Simulation summary

crystal	space group	case	theory	computed bandgap [eV]
In2Se	P-3m1	-	DFT-HSE06	0.0
FeCo3Pd	Imm2	-	HISS	0.0
CsNpWO6	Imma	-	DFT-HSE06	2.1
K2SiCl6	Fm-3m	on the lattice of Rb2SiCl6	DFT-HSE06	4.7
Si3GeO8	Pmmm	-	evGW@r2SCAN	7.8
Ti₈Mo₂Os	C2/m	-	DFT-r2SCAN	0.0
La₆SbAs₂Se₃	C2/m	-	r2SCAN+rVV10	0.0
Na₃H₂At	I4/mmm	-	DFT-HSE06	4.2
SrSbO2Cl	Cmcm	-	DFT-HSE06	4.2
Sc₂SnTe₅	C2/m	-	r2SCAN+rVV10	0.0
GaB4As3PSb	P1	at 12 GPa	MS2	1.1
Fe6Sc2N	P4/mmm	-	DFT-HSE06	0.0